DFT results

According to optB86b-vdW, Zr2FeNi3 in R-3m, no. 166 has a unit cell volume (hexagonal axes, 18 atoms) of 246.8 Å³ and a volume per atom of 13.71 Å³.

At the r2SCAN level, Nb6NiAg in Pm-3 shows a unit cell volume of 136.4 Å³ and a number of formula units Z of 1.

At the PBEsol level, Ta2Mo2CN in P-3m1, no. 164 shows a unit cell volume (Z = 1) of 77.18 Å³.

At the PBEsol level, Cs2SnBrCl3I2 in Fmm2, no. 42 shows a unit cell volume of 1293 Å³ and a number of atoms in the cell of 36.

At the PBEsol level, tetragonal SrTiO3 in I4/mcm, no. 140 shows a unit cell volume of 236.1 Å³ and a number of atoms in the cell of 20.

According to r2SCAN, SrAgTe2 in P4/nmm, no. 129 has a unit cell volume of 236.6 Å³ and a number of formula units Z of 2.

At the PET-OMat-S+D3(BJ) (machine-learned potential) level, Mg2ZnI6 in C2/m, no. 12 shows a unit cell volume of 592.0 Å³ and a number of formula units Z of 2.

At the rVV10 level, Pb2Si3C3Sn2 in P3m1, no. 156 shows a unit cell volume (Z = 1) of 190.8 Å³.

According to PET-OMAD-S (machine-learned potential), ordered In0.6Al0.4P0.2As0.8 in Cm, no. 8 has a unit cell volume of 507.0 Å³ and a number of atoms in the cell of 20.

At the PW91 level, Ni4N in Pm-3m, no. 221 shows a unit cell volume (Z = 1) of 51.97 Å³.

At the r²SCAN+D3(BJ) level, ordered AlSb0.5As0.5 in P-4m2, no. 115 shows a unit cell volume (4 atoms) of 102.8 Å³ and a volume per atom of 25.71 Å³.

According to HSE06, Li2MgSnTe4 in I-4, no. 82 has a unit cell volume of 525.7 Å³ and a number of formula units Z of 2.

According to r2SCAN, Lu3SbO7 in Cmcm, no. 63 has a unit cell volume of 554.8 Å³ and a number of atoms in the cell of 44.

According to r²SCAN+D3(BJ)-ATM, SrAu2Zn in R-3m has a unit cell volume (hexagonal axes) of 276.9 Å³ and a number of atoms in the cell of 12.

At the PBEsol level, NaLaZr2O6 in P4/mmm shows a unit cell volume (Z = 1) of 137.4 Å³ and a volume per atom of 13.74 Å³.

At the r2SCAN level, TaZrCGe in P-6m2, no. 187 shows a unit cell volume (Z = 2) of 121.8 Å³ and a volume per atom of 15.22 Å³.